Compound; Symmetry; Theory; Result
C8H9CoNO6; No. 2; r²SCAN+rVV10; "electrons per atom (filled shells, C 2p) 2.4; band centre from the valence band top (filled shells, C 2p) -5.82 eV; electrons per atom (filled shells, O 2p) 4.8; band centre from the valence band top (filled shells, O 2p) -4.94 eV"
Sr3IrZn; No. 59; r2SCAN; "electrons per atom (filled shells, Ir 5d) 8.9; band centre from the Fermi level (filled shells, Ir 5d) -1.93 eV; electrons per atom (filled shells, Zn 3d) 10; band centre from the Fermi level (filled shells, Zn 3d) -7.38 eV"
BaY2Si2O7F2; No. 2; r2SCAN; "electrons per atom (filled shells, Ba 5p) 5.9; band centre from the valence band top (filled shells, Ba 5p) -10.07 eV; electrons per atom (filled shells, Y 4d) 1.1; band centre from the valence band top (filled shells, Y 4d) -3.07 eV; electrons per atom (filled shells, Si 3p) 0.9; band centre from the valence band top (filled shells, Si 3p) -3.94 eV"
Pd4AgS; C2/c; r2SCAN; "electrons per atom (filled shells, Pd 4d) 9.3; band centre from the Fermi level (filled shells, Pd 4d) -2.77 eV; electrons per atom (filled shells, Ag 4d) 9.9; band centre from the Fermi level (filled shells, Ag 4d) -4.20 eV; electrons per atom (filled shells, S 3p) 4.2; band centre from the Fermi level (filled shells, S 3p) -6.32 eV"
Sc5RuAu4; P4/mmm; r2SCAN; "electrons per atom (filled shells, Sc 3d) 1.9; band centre from the Fermi level (filled shells, Sc 3d) -2.36 eV; electrons per atom (filled shells, Ru 4d) 7.5; band centre from the Fermi level (filled shells, Ru 4d) -2.06 eV; electrons per atom (filled shells, Au 5d) 9.6; band centre from the Fermi level (filled shells, Au 5d) -5.25 eV"
Y2IrPd3Ga4; No. 115; r2SCAN; "electrons per atom (filled shells, Y 4d) 1.8; band centre from the Fermi level (filled shells, Y 4d) -2.55 eV; electrons per atom (filled shells, Ir 5d) 8.1; band centre from the Fermi level (filled shells, Ir 5d) -2.76 eV; electrons per atom (filled shells, Pd 4d) 9.2; band centre from the Fermi level (filled shells, Pd 4d) -3.74 eV"
Ba2InMoO6; No. 166; r²SCAN+U; "electrons per atom (filled shells, Mo 4d) 3.5; band centre from the valence band top (filled shells, Mo 4d) -5.05 eV; electrons per atom (filled shells, O 2p) 5.0; band centre from the valence band top (filled shells, O 2p) -3.61 eV"
FrTlCl3; No. 225; r²SCAN+rVV10; "electrons per atom (filled shells, Tl 6s) 1.5; band centre from the valence band top (filled shells, Tl 6s) -4.54 eV; electrons per atom (filled shells, Tl 6p) 1.1; electrons per atom (filled shells, Cl 3p) 5.5; band centre from the valence band top (filled shells, Cl 3p) -2.37 eV"